First-principles data

BiO2Sc2 (space group I4/mmm) by r²SCAN -> ħω_p (intraband, unscreened) 5.06 eV, unscreened plasma energy (minimum over polarisation directions) 0.39 eV, ħω of the lowest plasmon 1.87 eV, width of the transparency window above the plasmon 0.00 eV, solar absorptance at zero transmittance 50 %, visible transmittance T_vis at a film thickness of 10 nm 55 %